Computed values

monoclinic ScPd₆Sb₂ (scandium palladium antimonide) in C2/m, no. 12 / r2SCAN meta-GGA / convex hull distance ΔE_hull: 74 meV/atom / E_coh: 4.34 eV/atom / Fermi-level density of states: 0.41 per eV per atom / Sommerfeld parameter γ from the bare DOS at EF: 8.73 mJ/(mol K²) / crystal density: 10.18 g/cm^3 / heat of formation with spin-orbit effects included: -0.583 eV/atom